DFT results

Ba2SrCaSb2O (space group Immm) / r2SCAN + spin-orbit coupling (remark: The undoped crystal's own electrons and holes change the coefficient by 10 μV/K or more up to 10¹⁹ per cm³ at 900 K, and the second set's often at heavier doping and lower temperature too. Those values hang on the gap, and on giving electrons and holes the same relaxation time. r2SCAN usually makes a gap too narrow. HSE06 gives these bands a gap of 0.76 eV) / intrinsic carrier concentration n_i at T = 300 K 1e+14 per cm³ / intrinsic carrier concentration n_i at T = 600 K 7.2e+16 per cm³ / intrinsic carrier concentration n_i at T = 900 K 9e+17 per cm³
Co2MnSi(110) on top of potassium telluride (110) / r2SCAN+rVV10 with HSE06 band edges (remark: this method failed a lab check: a barrier's change between two metals on one substrate) / electron Schottky barrier 0.271 eV / hole Schottky barrier 2.51 eV